Hf2PdSi2 (space group Immm) by DFT (r2SCAN) → plasma frequency 4.59 eV, rms Fermi velocity 5.33 ×10⁵ m/s, resistivity times mean free path 12.9 ×10⁻¹⁶ Ω m², lowest plasma frequency 3.84 eV, highest plasma frequency 5.05 eV, resistivity times mean free path along best axis 10.7 ×10⁻¹⁶ Ω m²
Ti3AlN (space group Pm-3m), neutral N vacancy, N-rich by DFT (r2SCAN) → formation energy 3.67 eV
PtAuBi2 (space group P-3m1) by DFT (PBEsol) → density of states within about 0.2 eV of the Fermi level 0.454 states/eV per atom, mean Fermi velocity 6.527 10⁵ m/s
W3Mo3Pt2 (space group P4mm), Mn substituting for W (next to 2 Mo, 4 Pt and 6 W), 1 in 12 by DFT (r2SCAN) → density of states within about 0.4 eV of the Fermi level 0.769 states/eV per atom, spin polarisation near the Fermi level -3.31 %, net spin moment of the cell 2.664 μB, largest spin moment on one atom 3.408 μB